r²SCAN run on TiMnIr2 intermetallic (P4/mmm, No. 123) finished: enthalpy of formation = -0.78 eV atom⁻¹
RPA@r2SCAN run on lead cadmium sulfide PbCdS2 (P4/mmm, No. 123) finished: enthalpy of formation = -0.64 eV atom⁻¹
PBEsol run on Lu4As3Se (Cmmm, No. 65) finished: enthalpy of formation = -1.57 eV atom⁻¹
r²SCAN run on tantalum tungsten indium carbide TaWInC (P-6m2, No. 187) finished: enthalpy of formation = -0.15 eV atom⁻¹
r²SCAN run on Au2Zn8Ga intermetallic (C2/m, No. 12) finished: enthalpy of formation = -0.07 eV atom⁻¹
PBEsol run on NbV3Ge8 (Immm) finished: enthalpy of formation = -0.26 eV atom⁻¹
r2SCAN+SOC run on gold copper gallium selenide AuCuGa2Se4 (I-42m, No. 121) finished: enthalpy of formation = -0.45 eV atom⁻¹
r²SCAN run on La2Pd5Zn5 intermetallic (Pmmm, No. 47) finished: enthalpy of formation = -0.67 eV atom⁻¹
vdW-DF-cx run on kagome-staircase nickel orthovanadate (remark: doubtful: it includes the strain energy of another functional's geometry) finished: enthalpy of formation = -1.78 eV atom⁻¹
r2SCAN+rVV10 run on Ga2Te5 (C2/m) finished: enthalpy of formation = -0.28 eV atom⁻¹
HSE06 run on HfNbSe4 (P-3m1) (remark: doubtful: it includes the strain energy of another functional's geometry) finished: enthalpy of formation = -1.18 eV atom⁻¹
r2SCAN+U run on barium terbium nickel oxide BaTb2NiO5 (Immm, No. 71) finished: enthalpy of formation = -3.14 eV atom⁻¹
revTPSS run on AlB2-type chromium diboride finished: enthalpy of formation = -0.41 eV atom⁻¹; vs expt.: formation enthalpy -30 kcal/mol (298 K)
r²SCAN run on La3Ru4Ga4 intermetallic (I-43m, No. 217) finished: enthalpy of formation = -0.53 eV atom⁻¹
r²SCAN run on U3Ni3Sn4 intermetallic (I-43d, No. 220) finished: enthalpy of formation = -0.36 eV atom⁻¹
RPA@r2SCAN run on TaIr2Ga intermetallic (I4/mmm, No. 139) finished: enthalpy of formation = -0.64 eV atom⁻¹